Ba2UF8 (I4/mmm) | r2SCAN+U | splitting between the top valence band and the next same-spin band: 0.05 eV
Ni2HfGe (Cmcm) | r2SCAN | bulk modulus: 180 GPa
LiAu$_3$Sn$_4$ (P6$_3$mc) | r2SCAN | mean atoms-in-molecules (AIM) charge on Li: 0.88 e | mean atoms-in-molecules (AIM) charge on Au: -1.03 e | mean atoms-in-molecules (AIM) charge on Sn: 0.55 e
Mn$_{15}$GeO$_4$F$_{24}$ (Cm) | r2SCAN+U | crystal density: 4.39 g/cm³